Simulation summary

formula, space group, method, result
Sr2Rh, Fm-3m, PBEsol, volume of the unit cell 374.6 Å³; number of atoms in the cell 12; volume per atom 31.21 Å³
C15 ScIr₂, -, PBE, volume of the unit cell 405.6 Å³; number of atoms in the cell 24
BeZn3Se4, P-4m2, MACE-MPA-0+D3(BJ) (machine-learned potential), volume of the unit cell (8 atoms) 169.8 Å³
Hf₄CuZn, No. 123, r2SCAN, volume of the unit cell (6 atoms) 113.6 Å³; volume per atom 18.94 Å³